DFT results

Formula	Space group	Functional	Result
trigonal KCrMo2O8	No. 164	r2SCAN+U	nearest-neighbour bond length d(Mo–O) 1.72 Å; nearest-neighbour bond length d(Cr–O) 1.96 Å; nearest-neighbour bond length d(K–O) 2.83 Å
monoclinic Na2Tl2OsO6	No. 12	DFT-r2SCAN	nearest-neighbour bond length d(Os–O) 1.85 Å; nearest-neighbour bond length d(Na–O) 2.37 Å; nearest-neighbour bond length d(Tl–O) 2.55 Å
monoclinic VRh2Pt6	No. 12	DFT-r2SCAN	nearest-neighbour bond length d(Rh–Pt) 2.67 Å; nearest-neighbour bond length d(V–Pt) 2.67 Å; nearest-neighbour bond length d(V–Rh) 2.67 Å; nearest-neighbour Pt–Pt distance 2.69 Å
tetragonal LiAc2CoO6	No. 139	r2SCAN+U	nearest-neighbour bond length d(Co–O) 1.84 Å; nearest-neighbour bond length d(Li–O) 2.04 Å; nearest-neighbour bond length d(Ac–O) 2.74 Å
monoclinic Pt5S4	No. 14	DFT-r2SCAN	nearest-neighbour bond length d(Pt–S) 2.35 Å
monoclinic GdVO3	No. 7	r2SCAN+U	nearest-neighbour bond length d(V–O) 1.90 Å; nearest-neighbour bond length d(Gd–O) 2.32 Å
cubic CaAcZn2	No. 225	DFT-r2SCAN	nearest-neighbour bond length d(Ac–Zn) 3.29 Å; nearest-neighbour bond length d(Ca–Zn) 3.29 Å
Pu3Sb	Pm-3m	r2SCAN+rVV10	nearest-neighbour Pu–Pu distance 3.34 Å; nearest-neighbour bond length d(Pu–Sb) 3.34 Å